DFT results

Formula  Symmetry  System  Functional  Result  observed
h-boron nitride  -  external pressure of 8 GPa  rev-vdW-DF2  lowest optical phonon at the zone centre (negative if imaginary) 88.48 cm⁻¹; mean lattice thermal conductivity at 300 K 351.4 W/(m K); lattice thermal conductivity across the c axis at 300 K 508.9 W/(m K); lattice thermal conductivity along the c axis at 300 K 36.43 W/(m K); mean lattice thermal conductivity at 300 K with a single isotope of each element 408.4 W/(m K)  BN (hexagonal, P63/mmc) at ambient pressure: thermal conductivity = 60 W/(m K) (ceramic), thermal conductivity = 400 W/(m K) (in the basal plane, 298 K, bulk, approximate), thermal conductivity = 3 W/(m K) (along c, approximate value)
cubic LiCdCl3  Pm-3m  -  DFT-PBEsol  lowest optical phonon at the zone centre (negative if imaginary) -184.4 cm⁻¹  -
SrIn2I4  C2/m  -0.8% biaxial strain in the (010) plane  r2SCAN+rVV10  lowest optical phonon at the zone centre (negative if imaginary) 26.08 cm⁻¹  -
tetragonal Sr3Ga2S6  I4/mmm  -  DFT-PBEsol  lowest optical phonon at the zone centre (negative if imaginary) 38.56 cm⁻¹  -